With r²SCAN, harmonic, we obtain for CaPrCo4P4 in P4/mmm, no. 123 a harmonic vibrational entropy at 298 K from r2SCAN of 251 J/(mol K), a highest zone-centre mode frequency from r²SCAN, neglecting LO–TO splitting of 372 cm⁻¹, a frequency of the most unstable phonon mode from r2SCAN (negative, or 0 if all modes are stable) of 0 cm⁻¹, a lowest zone-centre optical mode frequency calculated with r2SCAN (negative if imaginary) of 102 cm⁻¹, an average phonon frequency (r2SCAN) of 242 cm⁻¹ and a ZPVE (r²SCAN) of 44.9 meV per atom.

With harmonic phonons (r²SCAN, with PBEsol+U's Born charges), we obtain for Li5Ni4GaTi2O12 in C2, no. 5 a harmonic vibrational entropy at 298 K from r2SCAN of 401 J/(mol K), a harmonic heat capacity CV at 298 K (r2SCAN) of 461 J/(mol K), a highest zone-centre mode frequency from r²SCAN, neglecting LO–TO splitting of 665 cm⁻¹, a frequency of the most unstable phonon mode from r2SCAN (negative, or 0 if all modes are stable) of 0 cm⁻¹, a lowest zone-centre optical mode frequency calculated with r2SCAN (negative if imaginary) of 104 cm⁻¹ and an average phonon frequency (r2SCAN) of 359 cm⁻¹.

Calculations on Zn2InSbO6 in R3, no. 146 with r²SCAN, harmonic yield a harmonic vibrational entropy at 298 K from r2SCAN of 203 J/(mol K), a highest zone-centre mode frequency from r²SCAN, neglecting LO–TO splitting of 701 cm⁻¹, a frequency of the most unstable phonon mode from r2SCAN (negative, or 0 if all modes are stable) of 0 cm⁻¹, a lowest zone-centre optical mode frequency calculated with r2SCAN (negative if imaginary) of 106 cm⁻¹, an average phonon frequency (r2SCAN) of 344 cm⁻¹ and a ZPVE (r²SCAN) of 63.9 meV per atom.

Calculations on Ba2LaAuO4(O2) in Pc, no. 7 with r²SCAN, harmonic yield a harmonic vibrational entropy at 298 K from r2SCAN of 283 J/(mol K), a highest zone-centre mode frequency from r²SCAN, neglecting LO–TO splitting of 956 cm⁻¹, a frequency of the most unstable phonon mode from r2SCAN (negative, or 0 if all modes are stable) of 0 cm⁻¹, a lowest zone-centre optical mode frequency calculated with r2SCAN (negative if imaginary) of 39 cm⁻¹, an average phonon frequency (r2SCAN) of 266 cm⁻¹ and a ZPVE (r²SCAN) of 49.5 meV per atom.